Calculated properties

r²SCAN run on Ca1 Cu9 La2 in R3̄m finished: plasma frequency ωp = 3.00 eV, √⟨v_F²⟩ = 3.78 ×10⁵ m/s, product of resistivity and mean free path = 23.0 ×10⁻¹⁶ Ω m², min. plasma freq. = 2.47 eV, max. plasma freq. = 3.23 eV, resistivity–mean free path product along the best axis = 19.9 ×10⁻¹⁶ Ω m²
r²SCAN run on Ga1 Mg6 Zn2 in Immm finished: plasma frequency ωp = 5.56 eV, √⟨v_F²⟩ = 8.35 ×10⁵ m/s, product of resistivity and mean free path = 14.1 ×10⁻¹⁶ Ω m², min. plasma freq. = 5.35 eV, max. plasma freq. = 5.71 eV, resistivity–mean free path product along the best axis = 13.6 ×10⁻¹⁶ Ω m²
r²SCAN run on Mo4 Nb5 Pt1 in P4/mmm finished: plasma frequency ωp = 4.59 eV, √⟨v_F²⟩ = 4.24 ×10⁵ m/s, product of resistivity and mean free path = 11.8 ×10⁻¹⁶ Ω m², min. plasma freq. = 4.41 eV, max. plasma freq. = 4.68 eV, resistivity–mean free path product along the best axis = 10.7 ×10⁻¹⁶ Ω m²
r²SCAN run on Y3Mg3Ag2Zn in P-62m finished: plasma frequency ωp = 3.50 eV, √⟨v_F²⟩ = 4.03 ×10⁵ m/s, product of resistivity and mean free path = 18.0 ×10⁻¹⁶ Ω m², min. plasma freq. = 2.72 eV, max. plasma freq. = 4.68 eV, resistivity–mean free path product along the best axis = 9.93 ×10⁻¹⁶ Ω m²
r²SCAN run on Pb1 Pr2 Zn5 in Cmcm finished: plasma frequency ωp = 2.95 eV, √⟨v_F²⟩ = 4.17 ×10⁵ m/s, product of resistivity and mean free path = 26.2 ×10⁻¹⁶ Ω m², min. plasma freq. = 1.90 eV, max. plasma freq. = 3.89 eV, resistivity–mean free path product along the best axis = 15.3 ×10⁻¹⁶ Ω m²
r²SCAN run on Ga3 Zn4 in Immm finished: plasma frequency ωp = 11.02 eV, √⟨v_F²⟩ = 15.2 ×10⁵ m/s, product of resistivity and mean free path = 6.54 ×10⁻¹⁶ Ω m², min. plasma freq. = 10.81 eV, max. plasma freq. = 11.20 eV, resistivity–mean free path product along the best axis = 6.28 ×10⁻¹⁶ Ω m²
r²SCAN run on Al2 Ba3 Pt7 in R3̄m finished: plasma frequency ωp = 3.25 eV, √⟨v_F²⟩ = 4.70 ×10⁵ m/s, product of resistivity and mean free path = 23.7 ×10⁻¹⁶ Ω m², min. plasma freq. = 2.81 eV, max. plasma freq. = 3.97 eV, resistivity–mean free path product along the best axis = 16.8 ×10⁻¹⁶ Ω m²
r²SCAN run on Ag11 In9 in P2/m finished: plasma frequency ωp = 5.54 eV, √⟨v_F²⟩ = 9.45 ×10⁵ m/s, product of resistivity and mean free path = 16.1 ×10⁻¹⁶ Ω m², min. plasma freq. = 4.72 eV, max. plasma freq. = 6.41 eV, resistivity–mean free path product along the best axis = 12.7 ×10⁻¹⁶ Ω m²